Simulation summary

When In1 Ir1 Pd1 Sc1 [F-43m] is calculated with r²SCAN, the states at the Fermi level per eV per atom of its element (Sc 3d) is 0.45, the states at the Fermi level per eV per atom of its element (Ir 5d) is 0.50, the states at the Fermi level per eV per atom of its element (Pd 4d) is 0.28, the states at the Fermi level per eV per atom of its element (In 5s) is 0.050 and the states at the Fermi level per eV per atom of its element (In 5p) is 0.38. When the interface between Rh(111) and KMgF3(110) (cubic perovskite type) is calculated with r2SCAN+rVV10 (remark: this method failed a lab check: a work of adhesion's change between two substrates), the work of separation is 0.59 J/m², the work of adhesion (at most twice the metal's surface energy) is 0.59 J/m² and the contact angle is 141 degrees. We ran r2SCAN+rVV10 on As1 Cs2 S5 [P-1] and found that its field gradient Vzz (As) is 9.94 ×10²¹ V/m², its field gradient's asymmetry (As) is 0.27, its quadrupole coupling size (As) is 74.7 MHz and its highest NQR line (As) is 37.8 MHz. We ran r2SCAN with HSE06 band edges on the point defect Y_{i} in Y2(CN2)3 (yttrium carbodiimide) [C2/m] and found that its transition level above valence band (+3/+2) is 1.67 eV, its transition level below conduction band (+3/+2) is 1.90 eV and its transition level above valence band (+2/+1) is 2.82 eV.